- CaMg5Se6 [C2/m], holes: HSE06 + spin-orbit coupling thermopower S with 1e+18 carriers/cm³ at 300 K 532 uV/K, thermopower S with 1e+19 carriers/cm³ at 300 K 337 uV/K, thermopower S with 1e+20 carriers/cm³ at 300 K 158 uV/K, thermopower S with 1e+21 carriers/cm³ at 300 K 48 uV/K